Calculated properties

Q: What does r2SCAN give for CaRu2S5O in Cm, monoclinic (remark: doubtful: the cell and its end members may not have kept one structure)?
A: The mixing enthalpy with respect to P-31m CaRu2O6 and P-31m CaRu2S6 is 31.1 meV per atom.